| Formula | Symmetry | Theory | Root-mean-square displacement of Sc along one axis at 0 K [Å] | Root-mean-square displacement of P along one axis at 0 K [Å] | Root-mean-square displacement of Se along one axis at 0 K [Å] | Root-mean-square displacement of S along one axis at 0 K [Å] |
|---|---|---|---|---|---|---|
| triclinic ScPSe2S2 | No. 2 | r2SCAN+rVV10 | 0.050 | 0.049 | 0.046 | 0.057 |